compound & symmetry & theory & minimum distance from P to its nearest neighbors [angstrom] & maximum first-shell P–neighbour separation r_max [angstrom] \\
\hline
Ga4PAsSb2 & No. 8 & r2SCAN & 2.360 & 2.471 \\
CsScH2P2O8 & No. 14 & r2SCAN & 1.515 & 1.606 \\